First-principles data

crystal, symmetry, case, theory, result, measured
KNaTe, "Pnma, No. 62", tellurium self-interstitial (Teᵢ), DD-RSH-CAM, trap level Et − Ev (+/2+) 0.57 eV; trap depth Ec − Et (+/2+) 3.23 eV; trap level Et − Ev (0/+) 0.72 eV; trap depth Ec − Et (0/+) 3.08 eV; trap level Et − Ev (2-/0) 3.17 eV; trap depth Ec − Et (2-/0) 0.63 eV, -
MgHf₅N₆, "C2/m, No. 12", "(131) surface plane, outermost layer MgHf₅N₆, subsurface MgHf₅N₆", r²SCAN, work function Φ 1.94 eV, -
SrPd₄Ge₁₂, "Im3̄, No. 204", -, r²SCAN, (Vxx − Vyy)/Vzz at the Ge site 0.58; absolute value of eQV_zz/h at the germanium nucleus 24.1 MHz; highest nuclear quadrupole resonance frequency of germanium 3.91 MHz, -
CaBePF, P4/nmm, -, r²SCAN, shear modulus of elasticity 49.9 GPa; Young's modulus E 124 GPa; Poisson's ratio ν 0.24; crystal density 2.82 g/cm3; incompressibility K 79.7 GPa; universal elastic anisotropy (AU) 0.24, -
KCdSb, "P4/nmm, No. 129", "antimony self-interstitial (Sbᵢ), optimal growth conditions for forming the defect", r2SCAN+rVV10 with HSE06 band edges, formation energy for EF in the middle of the band gap 2.17 eV, -
MgSn3, I4/mmm, -, r²SCAN, orbital-resolved DOS at EF for Sn 5s (eV⁻¹ per Sn atom) 0.094; orbital-resolved DOS at EF for Sn 5p (eV⁻¹ per Sn atom) 0.46, -
Sr₃HfTi₂Pt₆, "Cmmm, No. 65", -, PET-OMat-S (machine-learned potential), incompressibility 90 GPa, -
Ca₂ThSi₈O₂₀, "I422, No. 97", -, r²SCAN, energy above the convex hull 0.0 meV/atom; cohesive energy 6.59 eV per atom; crystal density 3.38 g/cm3; energy of formation including the spin-orbit interaction -3.222 eV per atom, "density 3.36 g/cm³ (ekanite, single crystal, calculated from X-ray cell)"